Calculated properties

PbCdSn3Te5 [Cm, #8] by DFT-r2SCAN → theoretical band gap E_g 0.0 eV
Sr3GeO5 [R3m, #160] by DFT-HSE06 → theoretical band gap E_g 5.2 eV
RbHgBiBr6 [P312, #149], (11-20) surface plane, 3.7 Å thin film by DFT (LDA) → theoretical band gap E_g 2.8 eV
Cs2Rb3F6 [C2/m] by DFT-HSE06 → theoretical band gap E_g 0.0 eV
ZrNiGe [Pnma] by DFT-HSE06 → theoretical band gap E_g 0.0 eV
BeSiB [F-43m, #216] by AM05 → theoretical band gap E_g 0.0 eV
Cs2LiIrBr6 [P-3m1, #164] by DFT (LDA) → theoretical band gap E_g 1.5 eV
RbPd3O6 [C2/m, #12] by DFT-HSE06 → theoretical band gap E_g 1.9 eV
Ra2NdPtO6 [Fm-3m, #225] by DFT-r2SCAN (remark: 4f levels left out) → theoretical band gap E_g 0.0 eV
Cu2In2SiS6 [Cc, #9] by DD-r²SCANH with spin-orbit coupling → theoretical band gap E_g 1.7 eV
PdAu2Zn6 [C2/m, #12] by DFT (LDA) → theoretical band gap E_g 0.0 eV
NbV5 [C2/m, #12] by PBEsol+DMFT → theoretical band gap E_g 0.0 eV